## TiNb₃Mo₄ [Pmmm]
DFT (r2SCAN) results
elastic shear modulus: 54.3 GPa
E: 150 GPa
Poisson coefficient: 0.38
calculated density: 8.98 g/cm3
bulk modulus (K): 212 GPa
elastic anisotropy (universal index): 1.1

## MnRuIr₂ [P4/mmm]
DFT (r2SCAN) results
elastic shear modulus: 165 GPa
E: 409 GPa
Poisson coefficient: 0.24
calculated density: 16.3 g/cm3
bulk modulus (K): 264 GPa
elastic anisotropy (universal index): 0.47